1. amorphous Si47C30N17H6 (at.%, ρ = 2.497 g/cm³): r2SCAN+rVV10 (remark: a learned potential made the glass; this method failed its lab check; its conductivities tend to be low) vibrational thermal conductivity at 600 K in the Allen–Feldman model 1.33 W/(m K)